Computed values

Formula, Space group, Case, Method, Remark, Magnetization M [μB/atom], observed
tetragonal rubidium vanadium sulfide (RbV18S4), P4/mmm, -, DFT (r2SCAN), the magnetic order is undecided, 0.03, -
Ni, Fm-3m, -, DFT (r2SCAN), -, 0.74, saturation moment per atom = 0.606 μB (at absolute zero)
cubic beryllium iridium oxide (Be4IrO7), F-43m, -, DFT (r2SCAN), -, 0.00, -
VPd5, Cmmm, -, DFT (PBEsol), -, 0.09, -
tetragonal FeCo4 intermetallic, I4/m, "(100)-oriented surface, 9.4 Å film", hybrid DFT (HSE06), -, 2.25, -
orthorhombic barium gallium silicide (BaGa2Si4), Cmc21, -, DFT (r2SCAN), -, 0.00, -
tetragonal tantalum manganese carbide (Ta3Mn3C), I41md, -, DFT (r2SCAN), -, 0.32, -
tetragonal AlNaGe2P4, I-4, -, hybrid DFT (HSE06), -, 0.00, -
triclinic cesium protactinium chloride (CsPa2Cl8), P-1, -, r²SCAN+rVV10, -, 0.27, -
trigonal PtCuSbO6, P-31c, -, DFT (r2SCAN), -, 0.22, -
tetragonal La5Mg3 intermetallic, P4/mmm, -, DFT (r2SCAN), -, 0.24, -
Sr3ZnRu2O9, P-3m1, -, DFT (r2SCAN), -, 0.00, -
tetragonal Fe2Rh5Cu intermetallic, I4/mmm, -, DFT (r2SCAN), -, 1.16, -
orthorhombic magnesium tin antimonide (MgSn2Sb2), Cmc21, -, r²SCAN+rVV10, -, 0.00, -
monoclinic Pb2TeO5, C2/c, -, hybrid DFT (HSE06), -, 0.00, -
monoclinic calcium manganese scandium oxide (Ca2MnScO6), P21/c, -, r²SCAN+U, -, 0.20, -
rhombohedral MnFeCo4Ga2 intermetallic, R3m, "+3.6% biaxial strain in the (11-20) plane, other dimensions held", DFT (PBEsol), -, 1.16, -
rhombohedral magnesium zirconium oxide (Mg2ZrO4), R-3m, -, DFT (r2SCAN), -, 0.00, -
orthorhombic cesium copper palladium fluoride (CsCuPdF5), Imma, -, DFT (r2SCAN), -, 0.00, -
monoclinic cesium copper mercury fluoride (Cs3CuHg2F9), C2/m, -, DFT (r2SCAN), -, 0.00, -
trigonal Cs3P2I9, P-3m1, -, r²SCAN+rVV10, -, 0.00, -
trigonal AlBiTeO6, P312, -, r²SCAN+rVV10, -, 0.00, -
hexagonal potassium platinum iodide (K3PtI), P-6m2, -, r²SCAN+rVV10, -, 0.00, -
tetragonal ErZrBi intermetallic, P4/nmm, at 4.5 GPa, hybrid DFT (HSE06), -, 0.77, -
monoclinic CoMnO4H, Pc, -, r²SCAN+rVV10, -, 0.00, -
Zr3O2N2I2, P-3m1, -, r²SCAN+rVV10, -, 0.00, -
orthorhombic Sc4SiS2, Cmcm, -, DFT (r2SCAN), -, 0.00, -
rhombohedral gadolinium gold aluminum silicide (Gd2AuAl6Si4), R-3m, -, DFT (r2SCAN), -, 1.10, -
KBeVSe3, Cmcm, -, DFT (r2SCAN), -, 0.00, -
cubic copper tin oxide (Cu3Sn4O12), Im-3, -, DFT (r2SCAN), -, 0.05, -
rock-salt CoO, -, +1.6% biaxial strain in the (110) plane, DFT (PBEsol), not the ground state, 1.33, -
Ba4CaU3O12, C2/m, -, r²SCAN+U, -, 0.20, -